rutile magnesium fluoride in P42/mnm, No. 136, H_i by r²SCAN with HSE06 band edges (remark: further charges may be stable) → no-phonon line energy for hole trapping by the defect in charge state -1 6.65 eV, lattice reorganization energy λ (h⁺ capture, initial q = -1) 2.99 eV, mean phonon energy of the q → q + 1 hole-capture transition with q = -1 49 meV, lower-bound estimate of the Huang–Rhys parameter S for hole trapping in charge state -1 60.8, classical hole capture barrier (q = -1) 1.12 eV, photoluminescence peak energy for radiative recombination of a valence-band hole with the defect in charge state -1 3.66 eV
MgAlSiP3 in C222, No. 21, temperature: 300, mass of: Al, mass: 69.7 by Boltzmann equation in r²SCAN, with Al's mass set to 69.7 → share of κ_lat due to interband phonon tunnelling at 300 K (r2SCAN, Boltzmann equation, mass substitution on one element) 0.57 %, four-phonon contribution to the total scattering rate of heat-carrying phonons at 300 K with one element's mass modified (BTE, r2SCAN) 5.7 %, Λ50 at 300 K (phonon BTE, r2SCAN, mass of one element changed) 252.8 nm, κL along a at 300 K (BTE, r2SCAN, one element's mass modified) 20.50 W m⁻¹ K⁻¹, κl,b (300 K, BTE, r2SCAN, mass substitution on one element) 28.59 W m⁻¹ K⁻¹, r²SCAN Boltzmann transport lattice thermal conductivity κ_lat along c at 300 K with an artificial mass for one element 25.68 W m⁻¹ K⁻¹
CaYNi2Ge4 in Amm2, No. 38 by r²SCAN → plasma frequency 4.77 eV, root-mean-square Fermi velocity 6.74 ×10⁵ m/s, ρ·λ 15.0 ×10⁻¹⁶ Ω m², minimum plasma frequency 3.55 eV, maximum plasma energy ħω_p 5.49 eV, ρλ along the most favorable axis 11.1 ×10⁻¹⁶ Ω m²
YAgZn11 in C2/m, No. 12 by r²SCAN (remark: metallic, and in good metals electrons carry most of the heat) → B/G 1.82, P-wave velocity VP 4.67 km s⁻¹, shear-wave speed cs 2.63 km s⁻¹, Debye sound velocity vD 2.93 km s⁻¹, Debye characteristic temperature 350 K, glass limit of κ_lat 0.89 W m⁻¹ K⁻¹
TaP2Se6 in R3 by r²SCAN+rVV10 → real part of the dielectric function at 633 nm 12, imaginary part of the relative permittivity at 633 nm 11
wurtzite-stannite Ag2ZnSiS4, V_Ag by DD-RSH-CAM → charge-state transition level (+/-) referenced to the VBM 0.49 eV, charge-state transition level (+/-) under the CBM 2.57 eV
Ba2V(BO3)2 in C2/m by r²SCAN+U → max. atomic-sphere spin moment ms 2.28 μB
C8H18N2NiP2S2 in P21/c, No. 14 by r²SCAN+rVV10 → number of 2p electrons per carbon atom in filled states 3.2, occupied C 2p band center relative to the valence band maximum -5.54 eV, number of 3p electrons per phosphorus atom in filled states 2.4, occupied P 3p band center relative to the valence band maximum -4.45 eV, number of 3p electrons per sulfur atom in filled states 4.3, occupied S 3p band center relative to the valence band maximum -2.44 eV
LaZr2Cu in P4mm by r²SCAN → E_f 0.0 eV atom⁻¹
LiScHfO4 in Imma, No. 74 by r²SCAN → m*_DOS (electrons) 1.3 m0, effective density of states in the conduction band at 300 K 3.6e+19 per cm³, energy separation to the next conduction band 0.00 eV, hole effective mass 3.4 m0, hole DOS effective mass 11 m0, NV (300 K) 8.8e+20 per cm³
Pm-3m LaAlO3(110) on Im-3m Nb(110) by r²SCAN+rVV10 (remark: carriers leaked into the film; this method missed its lab check) → normal component of the film's electronic dielectric tensor 4.50
Au2MnIn in Fm-3m, No. 225 by r²SCAN → net magnetic moment μ 1.1 μB/atom
Zr2FePt3Si4 in P-4m2 by r²SCAN with spin–orbit coupling → orbital contribution to the Fe magnetic moment with spins oriented along the c axis 0.032 μB
AgGa3As2Se2 in P-4m2, No. 115, T/K = 300 by r²SCAN → lattice contribution to the thermal conductivity parallel to a 2.9 W m⁻¹ K⁻¹, phonon thermal conductivity along b 2.9 W m⁻¹ K⁻¹, phonon thermal conductivity parallel to c 0.93 W m⁻¹ K⁻¹
AgCrP2Se6 in C2, No. 5 by HSE → calculated band gap 1.4 eV
Ba2Ga6O11 in Pnnm, No. 58, Ga_i by r²SCAN with HSE06 band edges → charge-state transition level (3+/+) referenced to the VBM 2.71 eV, charge-state transition level (3+/+) under the CBM 1.83 eV, charge-state transition level (+/0) referenced to the VBM 4.06 eV